Simulation summary

We ran r2SCAN+rVV10 on the (111) surface of B-V2O5 [C2/c] and found that its surface semilocal ionisation energy is 7.95 eV and its surface semilocal electron affinity is 6.31 eV. In experiments on V2O5 (Pmmn), the surface electron affinity is 6.46 eV.
We ran r2SCAN+rVV10 on the MgS3Zn2 (1 1 0) surface [Cmc21, orthorhombic] (against: water) and found that its surface semilocal ionisation energy is 6.48 eV and its surface semilocal electron affinity is 3.24 eV.
We ran DFT-r2SCAN on the (100) surface of TiGeO4 [Cmmm] and found that its surface semilocal ionisation energy is 7.77 eV and its surface semilocal electron affinity is 6.06 eV.
When the F3H3Hg2O2 (0 0 1) surface [P21, monoclinic] is calculated with r2SCAN+rVV10, the surface semilocal ionisation energy is 8.28 eV and the surface semilocal electron affinity is 5.87 eV.
When the AlBa3H2NO3 (1 1 1) surface [Cmce, orthorhombic] is calculated with r2SCAN+rVV10 (remark: about 1.0 eV less on a face of like energy), the surface semilocal ionisation energy is 4.25 eV and the surface semilocal electron affinity is 0.67 eV.
When the (110) surface of Ba3VO6 [Cmc21] (atoms: as cut, against: InP) is calculated with DFT-r2SCAN (remark: from the mean of two faces 0.3 eV apart), the surface semilocal ionisation energy is 4.42 eV, the surface semilocal electron affinity is 3.83 eV, the barrier for electrons from InP without a hybrid is 0.51 eV, the barrier for holes from InP without a hybrid is -0.95 eV and the limiting barrier from InP without a hybrid is -0.95 eV.
We ran DFT-r2SCAN on the As2Ba3O8 (0001) surface [R-3m, rhombohedral] and found that its surface semilocal ionisation energy is 4.88 eV and its surface semilocal electron affinity is -0.29 eV.